PdAg<sub>2</sub>Ga<sub>8</sub> (C2/m) by r²SCAN → EFG tensor eigenvalue V<sub>zz</sub> for Ag 5.59 ×10²¹ V/m², electric field gradient asymmetry η at the silver nucleus 0.36
CaMg<sub>3</sub>(CO<sub>3</sub>)<sub>4</sub> (10-11) surface (R32), O-terminated, with O and Mg beneath, from the bulk band edges by r²SCAN → conduction band minimum below the vacuum level 1.5 eV
MnPd<sub>8</sub>Cu<sub>2</sub> (C2/m) by r²SCAN → Mn-3d N(E<sub>F</sub>) per eV per Mn atom 0.14, Pd-4d N(E<sub>F</sub>) per eV per Pd atom 0.92, Cu-3d N(E<sub>F</sub>) per eV per Cu atom 0.27
Pt<sub>2</sub>Au (P-3m1) by r²SCAN → calculated density 20.36 g cm⁻³, decomposition energy (negative if stable) 38 meV/atom, crystal binding energy relative to isolated atoms 4.89 eV per atom, DOS at E<sub>F</sub> 1.17 per eV per atom
BiSbF<sub>8</sub> (P2<sub>1</sub>/m) by r²SCAN+rVV10 → electron occupation of the 6s subshell per bismuth atom 1.9, occupied Bi 6s band center relative to the valence band maximum -6.86 eV, electron occupation of the 6p subshell per bismuth atom 0.9, occupied Bi 6p band center relative to the valence band maximum -3.75 eV, electron occupation of the 5s subshell per antimony atom 0.6, occupied Sb 5s band center relative to the valence band maximum -8.27 eV
VNi<sub>4</sub>Pt<sub>4</sub> (I4/mmm) by r²SCAN → plasma frequency ω<sub>p</sub> 4.73 eV, v<sub>F</sub>,rms 3.91 ×10⁵ m/s, resistivity–mean free path product (ρλ) 9.97 ×10⁻¹⁶ Ω m², ω<sub>p</sub>,min 4.38 eV, maximum plasma frequency 5.35 eV, figure of merit ρλ along the optimal transport axis 8.17 ×10⁻¹⁶ Ω m²
Hf2MoPd (Fm-3m) by r²SCAN → V/N 18 A^3/atom
Rb<sub>2</sub>VF<sub>5</sub> (P4/mmm) by r²SCAN+U shifted to the HSE06 gap → threshold energy for direct absorption of 1 per micrometer 6.21 eV, calculated absorption onset relative to the band gap 2.43 eV, threshold energy for direct absorption of 10 per micrometer 6.24 eV, coefficient of direct absorption for 589 nm light 0.00 per μm, maximum theoretical PV efficiency for a 0.5-micrometer-thick absorber (direct absorption only) 0.0 %
Sr<sub>9</sub>Ni<sub>7</sub>O<sub>21</sub> (R-3c) by HSE06 → calculated lowest direct bandgap 2.68 eV
MgCd2Te3 (Imm2), temperature: 300 by Boltzmann equation in r²SCAN+rVV10 → isotropic average of the lattice thermal conductivity tensor at room temperature (Boltzmann transport, r2SCAN meta-GGA) 4.32 W/mK, lattice thermal conductivity along the least conductive direction at room temperature (BTE, r2SCAN) 4.03 W/mK, ratio of largest to smallest principal lattice thermal conductivity at room temperature from the phonon Boltzmann equation at the r²SCAN level 1.14, mean relative phonon linewidth at room temperature (BTE, r2SCAN) 1.77 %, coherence fraction κ<sub>C</sub>/(κ<sub>P</sub> + κ<sub>C</sub>) at room temperature from r2SCAN BTE calculations 1.55 %
Ni2In-type Rb<sub>2</sub>S (P6<sub>3</sub>/mmc) by r²SCAN and r²SCAN+rVV10 → maximum polar LO phonon wavenumber 236 cm⁻¹
tetragonal GeO<sub>2</sub>, aluminum-aluminum pair (Al<sub>Ge</sub>–Al<sub>Ge</sub>) by HSE06 → net spin magnetic moment m<sub>s</sub> at defect charge 0 2 Bohr magnetons, net spin magnetic moment m<sub>s</sub> at defect charge -1 1 Bohr magnetons, net spin magnetic moment m<sub>s</sub> at defect charge -2 0 Bohr magnetons
CaSc4Ga5 (P4/mmm) by r²SCAN+D3(BJ) → near-Fermi-level density of states (DOS, window half-width ≈ 0.2 eV) 0.443 states/eV per atom
BaAg<sub>2</sub>CrS<sub>4</sub> (I222) by r²SCAN → density of states effective mass for electrons 4.3 m_0, effective density of states in the conduction band at room temperature 2.3e+20 per cm³, energy separation to the next conduction band of the same spin 0.11 eV, separation between the spin-up and spin-down conduction band minima 0.72 eV, hole effective mass 0.53 m_0, valence-band density-of-states effective mass 0.48 m_0
GaVO3 (P63/mmc) by r²SCAN+U (remark: the magnetic order is undecided) → net spin moment 0.4 μB/atom
BaCaCu2Ga2 (P-3m1) by r²SCAN → reflectivity (450 nm) 59 %, reflectivity (550 nm) 70 %, reflectivity (633 nm) 67 %, reflectivity (650 nm) 67 %